SrBa2PbTe4 in P2/m, No. 10 by r2SCAN → conventional cell volume (8 atoms) 321.0 Å³